DFT results

At the GFN1-xTB (tight binding) level, Ga₃AlP₄ (space group Pmm2) shows a volume of the conventional unit cell of 177.7 Å³, a number of atoms in the cell of 8 and a volume per atom of 22.21 Å³.
According to r2SCAN+rVV10, Zn₂Sc₂S₅ (space group P-3m1) has a volume of the conventional unit cell (9 atoms) of 188.5 Å³ and a volume per atom of 20.94 Å³.
According to PBE+D3(BJ), MgCd₃Zn₃Se₇ (space group R3m) has a volume of the conventional unit cell (hexagonal axes) of 1078 Å³, a number of formula units Z of 3 and a volume per atom of 25.68 Å³.
At the r2SCAN level, Mg3Rh2Sn2 (space group R-3m) shows a volume of the conventional unit cell (hexagonal axes, 21 atoms) of 388.3 Å³.
At the r2SCAN-L level, ZrWMn₄ (space group F-43m) shows a volume of the conventional unit cell (Z = 4) of 316.8 Å³ and a volume per atom of 13.20 Å³.
According to PBE, RbRhO2 (space group R-3m) has a volume of the conventional unit cell (hexagonal axes, Z = 3) of 166.9 Å³.
At the r2SCAN level, Sc4SbTeSe2 (space group P2/m) shows a volume of the conventional unit cell of 182.5 Å³ and a number of formula units Z of 1.
At the LDA level, ZrTiZn₂Cu₂In₂ (space group P-4m2) shows a volume of the conventional unit cell of 123.8 Å³, a number of formula units Z of 1 and a volume per atom of 15.48 Å³.
According to MACE-MPA-0 (machine-learned potential), La₄AuGa (space group P4/mmm) has a volume of the conventional unit cell (6 atoms) of 184.6 Å³ and a volume per atom of 30.76 Å³.
According to r2SCAN, AcAlO₃ (space group Pm-3m) has a volume of the conventional unit cell (5 atoms) of 57.65 Å³.
According to PBEsol, ZrGeSi₂O₈ (space group Pm) has a volume of the conventional unit cell (12 atoms) of 113.2 Å³ and a volume per atom of 9.431 Å³.
According to r2SCAN, Re (space group Fm-3m) has a volume of the conventional unit cell of 58.95 Å³ and a number of atoms in the cell of 4.
According to PET-MAD-S 1.6 (machine-learned potential), Zn₂SeTe (space group R3m) has a volume of the conventional unit cell (hexagonal axes) of 613.9 Å³, a number of formula units Z of 6 and a volume per atom of 25.58 Å³.
At the rev-vdW-DF2 level, Sn₃Ge₅Se₇Te (space group Pm) shows a volume of the conventional unit cell of 409.5 Å³ and a number of formula units Z of 1.
According to LDA, BaO₂ (space group I4₁/amd) has a volume of the conventional unit cell of 279.5 Å³, a number of atoms in the cell of 12 and a volume per atom of 23.29 Å³.
According to r2SCAN, ZrTa₂AlC₄ (space group P1) has a volume of the conventional unit cell of 180.3 Å³ and a number of formula units Z of 2.
At the PET-OMat-S (machine-learned potential) level, MgLiBi (space group F-43m) shows a volume of the conventional unit cell (Z = 4) of 281.6 Å³.
At the r2SCAN level, Ca₂CoH₆ (space group Fm-3m) shows a volume of the conventional unit cell (36 atoms) of 339.1 Å³ and a volume per atom of 9.420 Å³.
At the r2SCAN level, InGaP2 (space group R-3m) shows a volume of the conventional unit cell (hexagonal axes) of 224.5 Å³ and a number of formula units Z of 3.
According to PET-OMAD-S (machine-learned potential), Sc₂Y₂GaSb₅ (space group R-3m) has a volume of the conventional unit cell (hexagonal axes, Z = 3) of 781.8 Å³.
At the HSE06 level, Sr₂Ca₂Ga₃GeN₄ (space group Pm) shows a volume of the conventional unit cell (Z = 1) of 207.1 Å³.
According to PET-OMat-S+D3(BJ) (machine-learned potential), GeSi₃O₈ (space group P3) has a volume of the conventional unit cell of 193.3 Å³ and a number of atoms in the cell of 12.
At the SCAN level, CrSi (space group P213) shows a volume of the conventional unit cell (Z = 4) of 97.92 Å³ and a volume per atom of 12.24 Å³.
According to optB86b-vdW, TaRhP (space group Pnma) has a volume of the conventional unit cell of 169.6 Å³ and a number of atoms in the cell of 12.